r2SCAN+D4 gives ordered Ga2Se2.5S0.5 in Cm a volume of the unit cell of 528.3 Å³ and a number of atoms in the cell of 20.

DFT-PBEsol gives AlVTe2O8 in P2_1/c a volume of the unit cell of 609.6 Å³ and a number of formula units Z of 4.

PET-OMat-S (machine-learned potential) gives HfNbMo2C2 in P3m1 a volume of the unit cell of 82.76 Å³ and a number of atoms in the cell of 6.

LAK predicts that Zr2Al3 in Fdd2 has a volume of the unit cell of 760.8 Å³, a number of atoms in the cell of 40 and a volume per atom of 19.02 Å³.

rev-vdW-DF2 gives Ba3SeTe2 in P-6m2 a volume of the unit cell (6 atoms) of 248.3 Å³.

DFT-r2SCAN gives CaPtSiO5 in C2/c a volume of the unit cell (32 atoms) of 373.4 Å³.

DFT-r2SCAN gives NdZrSb in I4/mmm a volume of the unit cell (12 atoms) of 324.1 Å³.

DFT-HSE06 gives MgNa2SnS4 in I-4 a volume of the unit cell (16 atoms) of 416.4 Å³.

r2SCANh gives Ag24TaO4(PO4)7 in I23 a volume of the unit cell (Z = 2) of 1764 Å³.

B3LYP gives La3Si2 in P4/mbm a volume of the unit cell (10 atoms) of 294.1 Å³.

DFT-r2SCAN gives SrFe2PN in Cmcm a volume of the unit cell of 289.8 Å³ and a number of formula units Z of 4.

DFT (LDA) gives demicheleite-(Br) (BiSBr) in Pnma a volume of the unit cell of 310.2 Å³ and a number of atoms in the cell of 12.

SCAN predicts that titanium trisulfide in P2_1/m has a volume of the unit cell (Z = 2) of 153.1 Å³ and a volume per atom of 19.14 Å³.

r2SCAN+rVV10 gives Ga2Se2S in Imm2 a volume of the unit cell (Z = 2) of 236.8 Å³.

PET-MAD-S 1.6 (machine-learned potential) gives InAl3P2As2 in Cm a volume of the unit cell of 366.9 Å³ and a number of formula units Z of 2.

DFT-r2SCAN gives Sc2NbC2 in P-3m1 a volume of the unit cell of 72.85 Å³, a number of formula units Z of 1 and a volume per atom of 14.57 Å³.

DFT-PBEsol predicts that Nb3VW2 in P3m1 has a volume of the unit cell of 96.33 Å³ and a number of atoms in the cell of 6.

DFT-HSE06 gives ScHfN in P-6m2 a volume of the unit cell (6 atoms) of 92.77 Å³.

DFT-HSE06 gives FrKAg2Te2 in P-3m1 a volume of the unit cell of 215.6 Å³, a number of atoms in the cell of 6 and a volume per atom of 35.93 Å³.

DFT-r2SCAN predicts that Li2SnSTe2 in P3m1 has a volume of the unit cell (Z = 1) of 144.3 Å³.

DFT (LDA) predicts that CuCNTe in P6_3mc has a volume of the unit cell (Z = 2) of 173.7 Å³.

optB88-vdW gives Pb4Se2STe in Cm a volume of the unit cell of 505.7 Å³ and a number of formula units Z of 2.

MACE-MPA-0 (machine-learned potential) predicts that KFeO6Cl in P312 has a volume of the unit cell (9 atoms) of 136.2 Å³.

DFT-PBEsol predicts that Nb2Pt3 in I4/mmm has a volume of the unit cell (10 atoms) of 156.7 Å³.